Computed values

1. Ca2Zn2In [C2/m]: DFT (r2SCAN) energy above hull 55 meV/atom, cohesive energy 2.27 eV/atom, states at Fermi level 0.57 per eV per atom, unenhanced Sommerfeld coefficient 6.70 mJ/(mol K²), density 4.34 g/cm³